DFT results

## CrFe7Al4 in P-3m1
r2SCAN results
electrons per atom (filled shells, Cr 3d): 5.2
band centre from the Fermi level (filled shells, Cr 3d): -1.94 eV
electrons per atom (filled shells, Fe 3d): 6.8
band centre from the Fermi level (filled shells, Fe 3d): -2.49 eV
electrons per atom (filled shells, Al 3p): 2.6
band centre from the Fermi level (filled shells, Al 3p): -3.84 eV